Fe7Ga [I4/mmm] by DFT (r2SCAN) -> total spin moment 17.79 μB per formula unit